Computed values

| Crystal | Space group | Case | Theory | Result |
|---|---|---|---|---|
| RuCa₃ | Pnma | ruthenium-99 Mössbauer spectra | r2SCAN | Ru Mössbauer shift δ (w.r.t. Ru metal) -0.02 mm/s; quadrupole coupling eQV_zz at the Ru site -0.11 mm/s; principal component of the electric field gradient at the ruthenium site -1.45 ×10²¹ V/m²; asymmetry parameter of the electric field gradient at Ru 0.49 |
| RuKCs₂F₆ | Fm3̄m | ruthenium-99 Mössbauer spectra | r2SCAN | Ru Mössbauer shift δ (w.r.t. Ru metal) -0.76 mm/s; quadrupole coupling eQV_zz at the Ru site -1.86 mm/s; principal component of the electric field gradient at the ruthenium site -24.0 ×10²¹ V/m²; asymmetry parameter of the electric field gradient at Ru 0.00 |
| RuV₁₂Si₃ | Pmmm | ruthenium-99 Mössbauer spectra | r2SCAN | Ru Mössbauer shift δ (w.r.t. Ru metal) 0.44 mm/s; quadrupole coupling eQV_zz at the Ru site 0.17 mm/s; principal component of the electric field gradient at the ruthenium site 2.20 ×10²¹ V/m²; asymmetry parameter of the electric field gradient at Ru 0.34 |
| RuO₂F | Pnna | ruthenium-99 Mössbauer spectra | r2SCAN | Ru Mössbauer shift δ (w.r.t. Ru metal) -0.05 mm/s; quadrupole coupling eQV_zz at the Ru site -0.81 mm/s; principal component of the electric field gradient at the ruthenium site -10.5 ×10²¹ V/m²; asymmetry parameter of the electric field gradient at Ru 0.48 |
| Ru₂Sr₂GeSi | P4mm | ruthenium-99 Mössbauer spectra | r2SCAN | Ru Mössbauer shift δ (w.r.t. Ru metal) -0.40 mm/s; quadrupole coupling eQV_zz at the Ru site 0.67 mm/s; principal component of the electric field gradient at the ruthenium site 8.59 ×10²¹ V/m²; asymmetry parameter of the electric field gradient at Ru 0.16 |
| Ir₂RuY₄ | R3̄m | ruthenium-99 Mössbauer spectra | r2SCAN | Ru Mössbauer shift δ (w.r.t. Ru metal) -0.24 mm/s; quadrupole coupling eQV_zz at the Ru site 0.04 mm/s; principal component of the electric field gradient at the ruthenium site 0.57 ×10²¹ V/m²; asymmetry parameter of the electric field gradient at Ru 0.00 |
| Rh₅RuTi₆ | Immm | ruthenium-99 Mössbauer spectra | r2SCAN | Ru Mössbauer shift δ (w.r.t. Ru metal) 0.03 mm/s; quadrupole coupling eQV_zz at the Ru site -0.19 mm/s; principal component of the electric field gradient at the ruthenium site -2.47 ×10²¹ V/m²; asymmetry parameter of the electric field gradient at Ru 0.22 |
| InTaRu₂ | P4/mmm | ruthenium-99 Mössbauer spectra | r2SCAN | Ru Mössbauer shift δ (w.r.t. Ru metal) -0.36 mm/s; quadrupole coupling eQV_zz at the Ru site -0.30 mm/s; principal component of the electric field gradient at the ruthenium site -3.90 ×10²¹ V/m²; asymmetry parameter of the electric field gradient at Ru 0.00 |
| Y10Mg3Ru | P63/mmc | 99Ru Mössbauer spectrum | r2SCAN | Ru Mössbauer shift δ (w.r.t. Ru metal) 0.30 mm/s |
| Sr2LaRuO6 | P21/c | 99Ru Mössbauer spectrum | r2SCAN | Ru Mössbauer shift δ (w.r.t. Ru metal) 0.06 mm/s; quadrupole coupling eQV_zz at the Ru site 0.08 mm/s; principal component of the electric field gradient at the ruthenium site 1.01 ×10²¹ V/m²; asymmetry parameter of the electric field gradient at Ru 0.68 |
| RuSr₃NaO₆ | R3̄c | ruthenium-99 Mössbauer spectra | r2SCAN | Ru Mössbauer shift δ (w.r.t. Ru metal) 0.06 mm/s; quadrupole coupling eQV_zz at the Ru site 0.00 mm/s; principal component of the electric field gradient at the ruthenium site -0.061 ×10²¹ V/m²; asymmetry parameter of the electric field gradient at Ru 0.00 |
| Ga₃Ru₂Sr₂ | C2/m | ruthenium-99 Mössbauer spectra | r2SCAN | Ru Mössbauer shift δ (w.r.t. Ru metal) -0.32 mm/s; quadrupole coupling eQV_zz at the Ru site -0.81 mm/s; principal component of the electric field gradient at the ruthenium site -10.5 ×10²¹ V/m²; asymmetry parameter of the electric field gradient at Ru 0.63 |
| RuSnSr₄O₈ | P4/mmm | ruthenium-99 Mössbauer spectra | r2SCAN | Ru Mössbauer shift δ (w.r.t. Ru metal) -0.33 mm/s; quadrupole coupling eQV_zz at the Ru site -0.50 mm/s; principal component of the electric field gradient at the ruthenium site -6.48 ×10²¹ V/m²; asymmetry parameter of the electric field gradient at Ru 0.00 |
| IrRuBiBa₃O₉ | Cc | ruthenium-99 Mössbauer spectra | r2SCAN | Ru Mössbauer shift δ (w.r.t. Ru metal) 0.00 mm/s; quadrupole coupling eQV_zz at the Ru site 0.16 mm/s; principal component of the electric field gradient at the ruthenium site 2.08 ×10²¹ V/m² |
| Pt₉RuCr₂ | P4/mmm | ruthenium-99 Mössbauer spectra | r2SCAN | Ru Mössbauer shift δ (w.r.t. Ru metal) -0.44 mm/s |
| Rh₆RuFe | P4/mmm | ruthenium-99 Mössbauer spectra | r2SCAN | Ru Mössbauer shift δ (w.r.t. Ru metal) -0.06 mm/s; quadrupole coupling eQV_zz at the Ru site 0.22 mm/s; principal component of the electric field gradient at the ruthenium site 2.83 ×10²¹ V/m²; asymmetry parameter of the electric field gradient at Ru 0.00 |
| RuTiSi | Pnma | ruthenium-99 Mössbauer spectra | r2SCAN | Ru Mössbauer shift δ (w.r.t. Ru metal) -0.13 mm/s; quadrupole coupling eQV_zz at the Ru site 0.25 mm/s; principal component of the electric field gradient at the ruthenium site 3.24 ×10²¹ V/m²; asymmetry parameter of the electric field gradient at Ru 0.88 |
| Tb2RuB6 | Pbam | 99Ru Mössbauer spectrum | r2SCAN | Ru Mössbauer shift δ (w.r.t. Ru metal) -0.25 mm/s; quadrupole coupling eQV_zz at the Ru site -0.24 mm/s; principal component of the electric field gradient at the ruthenium site -3.10 ×10²¹ V/m²; asymmetry parameter of the electric field gradient at Ru 0.28 |